First-principles data

Within DFT (r2SCAN), tetragonal In2Sr4N (I41/amd, #141) is found to have an In-site Vzz of -5.91 ×10²¹ V/m², an In quadrupolar asymmetry parameter ηQ of 0.35, a magnitude of CQ(In) of 110 MHz, a highest NQR transition frequency for In of 18.2 MHz, a N-site Vzz of -0.67 ×10²¹ V/m² and a N quadrupolar asymmetry parameter ηQ of 0.00.
CoCrO4 (Cmcm) (at 300 K) was studied in r2SCAN+U, where its cubic-to-harmonic force ratio in percent at classical thermal displacements equals 14, its percentage of the inverse lifetime of heat-carrying phonons due to four-phonon collisions equals 6 and its percentage of lattice thermal conductivity from wave-like tunnelling equals 3.
Within PBEsol+DMFT, monoclinic Bi2MnMgS4Cl2(010) surface (C2/m, #12) (t_film = 3.8 Å) (remark: not the ground state) is found to have a calculated electronic band gap of 2.32 eV.
trigonal In2Zn2S2Se3 (P-3m1, #164) was studied in r2SCAN+D3(BJ), where its lowest zone-center optical phonon frequency (negative if imaginary) equals -77.57 cm-1.
a-Si22Sr10.2Ca8.5O52.8N6.5 was studied in r2SCAN+rVV10 (remark: a learned potential made the glass), where its ρ equals 3.311 g cm⁻³, its E equals 82.0 GPa, its average cation coordination equals 5.23, its average bond length equals 2.160 angstrom and its energy of formation from the elements equals -2.98 eV per atom.
Within DFT (r2SCAN), tetragonal Fe4ZrB4 (P42/nmc, #137) is found to have a maximum ρλ over the transport axes of 50.5 ×10⁻¹⁶ Ω m².
Cs2(O2)F6 (P1) was studied in DFT (r2SCAN), where its formation energy relative to the convex hull equals 29 meV/atom, its cohesive energy equals 2.47 eV per atom and its mass density equals 3.39 g cm⁻³.
Within DFT (r2SCAN), tetragonal Au3Pd (I4/mmm, #139) is found to have an absorptive part ε2 of the interband dielectric function averaged from 800 to 2500 nm of 14.